Calculated properties

Within r2SCAN, orthorhombic N6ScTa3 (Pmc2_1) is found to have a magnetic moment of 0.00 μB per formula unit.

Within r2SCAN, orthorhombic AsCuTe (Pnma) is found to have a magnetic moment of 0.00 μB per formula unit.